Calculated properties

PBEsol+DMFT run on SmCo2P2 (I4/mmm) finished: electronic heat capacity coefficient γ = 34.925 mJ/(mol K²)
PBEsol+DMFT run on Al₅PtTaTi (No. 25) finished: electronic heat capacity coefficient γ = 9.056 mJ/(mol K²)
PBEsol+DMFT run on Hf₂NiSi₄Ta (No. 25) finished: electronic heat capacity coefficient γ = 10.616 mJ/(mol K²)
PBEsol+DMFT run on AlFeOsTi (No. 216), +3.6% biaxial strain parallel to (001), zero out-of-plane strain finished: electronic heat capacity coefficient γ = 16.248 mJ/(mol K²)
PBEsol+DMFT run on ZrWCoSi2 (I-4m2), (100) surface, 5.6 Å film finished: electronic heat capacity coefficient γ = 15.820 mJ/(mol K²)
PBEsol+DMFT run on L12 trinickel aluminide (Ni3Al) finished: electronic heat capacity coefficient γ = 21.140 mJ/(mol K²) [experimental value: Sommerfeld coefficient = 35.732 mJ/(mol K²)]
PBEsol+DMFT run on Ga₂HfMg₂Rh₂Zr (No. 115), P4̄m2 configuration, 67% heteroatomic pairs finished: electronic heat capacity coefficient γ = 11.800 mJ/(mol K²)
PBEsol+DMFT run on CoNi₂Pt (100) (No. 119), film 7.2 angstroms in thickness finished: electronic heat capacity coefficient γ = 116.92 mJ/(mol K²)
PBEsol+DMFT run on chromium diboride (CrB2) (No. 166), biaxially strained by +2.4% in the (101̄0) plane finished: electronic heat capacity coefficient γ = 3.867 mJ/(mol K²) [experimental value: unstrained CrB2 (P6/mmm): Sommerfeld coefficient = 13.59 mJ/(mol K²)]
PBEsol+DMFT run on CrB-type niobium monoboride (NbB) (No. 63), +4.5% shear deformation between [001] and [010] finished: electronic heat capacity coefficient γ = 1.276 mJ/(mol K²) [experimental value: unstrained NbB (Cmcm): Sommerfeld coefficient = 1.55 mJ/(mol K²)]
PBEsol+DMFT run on CoFeSiV (No. 93) finished: electronic heat capacity coefficient γ = 22.976 mJ/(mol K²)
PBEsol+DMFT run on ScNb3C2P2 (P3m1) finished: electronic heat capacity coefficient γ = 4.824 mJ/(mol K²)
PBEsol+DMFT run on Cu₂HfTi₃ (No. 123), using the Sc₃HfCu₂ cell parameters finished: electronic heat capacity coefficient γ = 51.900 mJ/(mol K²)
PBEsol+DMFT run on Ag₂BaSSe₃V (No. 1) finished: electronic heat capacity coefficient γ = 41.216 mJ/(mol K²)
PBEsol+DMFT run on CoIrNb₆ (No. 139), using the V₆IrCo cell parameters finished: electronic heat capacity coefficient γ = 15.304 mJ/(mol K²)
PBEsol+DMFT run on Ag₂Li₂MoO₄ (No. 12), using the Na₂Li₂MoO₄ cell parameters finished: electronic heat capacity coefficient γ = 47.367 mJ/(mol K²)
PBEsol+DMFT run on Al₃Co₆Hf₂Mo (No. 123), biaxially strained by +3.6% in the (001) plane finished: electronic heat capacity coefficient γ = 52.10 mJ/(mol K²)
PBEsol+DMFT run on Ni2CuS6 (C2/m) finished: electronic heat capacity coefficient γ = 20.925 mJ/(mol K²)
PBEsol+DMFT run on TaRuPt4 (F-43m) finished: electronic heat capacity coefficient γ = 30.078 mJ/(mol K²)
PBEsol+DMFT run on Co₃GaSc₂ (No. 166), pressurized to 10 GPa finished: electronic heat capacity coefficient γ = 17.298 mJ/(mol K²)
PBEsol+DMFT run on RhCo2Ru2Al5 (P4/mmm) finished: electronic heat capacity coefficient γ = 11.41 mJ/(mol K²)
PBEsol+DMFT run on D019 Fe3Ga (P63/mmc) finished: electronic heat capacity coefficient γ = 82.00 mJ/(mol K²)
PBEsol+DMFT run on MoN₅W₄ (No. 187) finished: electronic heat capacity coefficient γ = 12.44 mJ/(mol K²)
PBEsol+DMFT run on Se₆TeV₂ (No. 162) finished: electronic heat capacity coefficient γ = 115.92 mJ/(mol K²)